[DFT-r2SCAN] rhombohedral magnesium zinc selenide (MgZn5Se6) (R32, no. 155): unit-cell volume (hexagonal axes) = 841.8 Å³, number of formula units Z = 3
[DFT-PBEsol] hexagonal Ni6BSi2 (P-62m, no. 189): unit-cell volume = 89.68 Å³, number of atoms in the cell = 9, volume per atom = 9.964 Å³
[DFT-PBEsol] tetragonal lanthanum bismuth aluminum oxide (LaBiAl2O6) (P4/nbm, no. 125): unit-cell volume = 214.6 Å³, number of atoms in the cell = 20
[DFT-r2SCAN] Ag5AuZn6 (Immm): unit-cell volume (Z = 2) = 372.5 Å³, volume per atom = 15.52 Å³